DFT results

Ag$_{2}$BeI$_{3}$Br in Cm, no. 8 was studied in GFN1-xTB (tight binding), where its cell volume per atom equals 34.3 Å³/atom.